{"compound": "tetragonal RhCo₂Ni₃Al₆", "space_group": "P4mm, tetragonal", "system": "palladium-for-rhodium substitution (Pd_Rh), 1/4 substitution", "method": "BEEF-vdW", "remark": "doubtful", "net spin magnetic moment per cell [μ_B]": 0.199}